Crystal; Symmetry; Case; Method; Remark; Result
Dy2Tc2O7; Fd-3m; -; r2SCAN; -; "constant-volume heat capacity at 50 K 35 J/(mol K); constant-volume heat capacity at 100 K 90 J/(mol K); constant-volume heat capacity at 200 K 170 J/(mol K); constant-volume heat capacity at 298 K 212 J/(mol K); constant-volume heat capacity at 600 K 255 J/(mol K); constant-volume heat capacity at 1000 K 267 J/(mol K)"
La0.61Al0.29Ba0.1O0.87N0.39 glass; -; -; r2SCAN+rVV10; a learned potential made the glass; "vibrational entropy at 300 K 2.92 k_B per atom; ZPVE 58.6 meV per atom"
hexagonal NiSn; P63/mmc; in the unit cell of PtSn; PBEsol+DMFT; -; coefficient of the T-linear term in the electronic heat capacity 4.884 mJ/(mol K²)
Ba2OS; Pmn21; -; r2SCAN+rVV10; -; "constant-volume heat capacity at 50 K 36.4 J/(mol K); constant-volume heat capacity at 100 K 67.2 J/(mol K); constant-volume heat capacity at 200 K 88.8 J/(mol K); constant-volume heat capacity at 298 K 94.4 J/(mol K); constant-volume heat capacity at 600 K 98.4 J/(mol K); constant-volume heat capacity at 1000 K 99.2 J/(mol K)"